Task: estimate the r2SCAN result for RaGe4O9 (#33).
Answer: cell volume (56 atoms) 793.0 Å³

Q: What does PET-OMAD-S (machine-learned potential) give for Li4Zn4As3P (#215)?
A: The volume of the conventional unit cell (12 atoms) is 197.8 Å³.

Task: estimate the optB88-vdW result for BeZn3SeS3 (#25).
Answer: volume of the unit cell (Z = 1) 154.7 Å³

Q: What does r2SCAN give for Zn2InAl2 (I4/mmm)?
A: The unit-cell volume is 182.9 Å³ and the number of atoms in the cell is 10.

Q: What does PBEsol give for VRuSi (#216)?
A: The unit cell volume is 181.2 Å³ and the number of atoms in the cell is 12.

Q: What does vdW-DF3-opt2 give for KSbSeS (#11)?
A: The volume of the unit cell is 231.0 Å³ and the number of formula units Z is 2.

Q: What does PBEsol give for TlPbI2Br (#123)?
A: The unit cell volume (5 atoms) is 223.8 Å³.

Task: estimate the PBEsol result for Ir2NiCu5 (#12).
Answer: volume of the conventional unit cell (Z = 2) 195.8 Å³ and volume per atom 12.24 Å³